AsIn3P2 (space group P3m1, No. 156) by GFN1-xTB (tight binding) => cell volume (Z = 1) 162.2 Å³
BiI4Te2 (space group P-1, No. 2) by rev-vdW-DF2 => cell volume 591.2 Å³, number of formula units Z 2, volume per atom 42.23 Å³
cesium lutetium fluoride (Cs3LuF6) (space group Fm-3m, No. 225) by WC => cell volume (Z = 4) 936.9 Å³
calcium iron tungsten oxide (Ca2FeWO6) (space group P-1, No. 2) by r2SCAN+U => cell volume 235.8 Å³, number of atoms in the cell 20
silver tin phosphide (Ag2SnP2) (space group P-3m1, No. 164) by DFT-PBEsol => cell volume 95.45 Å³, number of formula units Z 1, volume per atom 19.09 Å³
potassium cobalt sulfide (K2Co3S4) (space group Fddd, No. 70) by DFT (r2SCAN) => cell volume 1476 Å³, number of atoms in the cell 72
MgO5Si2 (space group Cmcm, No. 63) by hybrid DFT (HSE06) => cell volume 302.3 Å³, number of formula units Z 4
cubic CaF2 by DFT-PBEsol => cell volume 158.6 Å³, number of formula units Z 4
alpha-BMo by r2SCAN+rVV10 => cell volume 163.9 Å³, number of formula units Z 8
ordered Sn0.25Ge0.75S0.25Te0.75 (space group Pm, No. 6) by DFT (r2SCAN) => cell volume (8 atoms) 224.7 Å³
BeZnGe2N4 (space group Ama2) by hybrid DFT (HSE06) => cell volume 329.2 Å³, number of atoms in the cell 32, volume per atom 10.29 Å³
HgMg3S2Se2 (space group P3m1) by DFT-PBEsol => cell volume 200.2 Å³, number of formula units Z 1